| Formula | Space group | Method | Result | measured |
|---|---|---|---|---|
| monoclinic CoLa2AgO6 | No. 14 | PBE | D_calc 6.88 g/cm^3; energy above the convex hull of competing phases 48 meV per atom; E_coh 5.47 eV per atom; electronic density of states at the Fermi level N(E_F) 0.58 per eV per atom | - |
| perovskite RhBiO3 | - | r2SCAN | D_calc 9.82 g/cm^3; energy above the convex hull of competing phases 25 meV per atom; E_coh 4.32 eV per atom | - |
| rock-salt ScSe | Fm-3m | r2SCAN+rVV10 | D_calc 5.11 g/cm^3; energy above the convex hull of competing phases 33 meV per atom; E_coh 5.29 eV per atom; electronic density of states at the Fermi level N(E_F) 0.59 per eV per atom | - |
| monoclinic WNbO5Cl | No. 4 | r2SCAN+rVV10 | D_calc 5.07 g/cm^3; energy above the convex hull of competing phases 18 meV per atom; E_coh 6.26 eV per atom | - |
| Ti4VGaTe2 | I4/mcm | r2SCAN | D_calc 6.89 g/cm^3; energy above the convex hull of competing phases 63 meV per atom; E_coh 4.38 eV per atom; electronic density of states at the Fermi level N(E_F) 0.89 per eV per atom | - |
| phenakite-type MoLi2O4 | - | r2SCAN | D_calc 3.07 g/cm^3; energy above the convex hull of competing phases -61 meV per atom; E_coh 5.20 eV per atom | density 3.03 g/cm³ (single crystal) |
| tetragonal PdCaF4 | No. 88 | r2SCAN | D_calc 4.73 g/cm^3; energy above the convex hull of competing phases 120 meV per atom; E_coh 4.32 eV per atom | PdCaF4 (KBrF4 type, I4/mcm): density 4.58 g/cm³ (X-ray) |
| MoTaCN | P4/mmm | PBEsol | D_calc 12.13 g/cm^3; mean distance to the closest neighbouring atom 2.167 Å; unit-cell parameter a 3.064 Å; lattice parameter c 4.417 Å; avg. NN distance at the Mo site (6 neighbors) 2.181 Å | - |
| tetragonal AlGaCaS4 | No. 82 | r2SCAN | D_calc 2.72 g/cm^3; energy above the convex hull of competing phases 47 meV per atom | - |
| hexagonal Ir3Os3Ta2 | No. 194 | PBE | D_calc 20.72 g/cm^3; energy above the convex hull of competing phases 8 meV per atom; E_coh 8.34 eV per atom; electronic density of states at the Fermi level N(E_F) 0.74 per eV per atom | - |
| tetragonal AcLiSb2S | No. 129 | r2SCAN+rVV10 | D_calc 6.63 g/cm^3; E_coh 4.11 eV per atom; electronic density of states at the Fermi level N(E_F) 0.29 per eV per atom | - |
| tetragonal CrCsF3 | No. 140 | PBE | D_calc 4.38 g/cm^3; energy above the convex hull of competing phases 126 meV per atom; E_coh 4.14 eV per atom | - |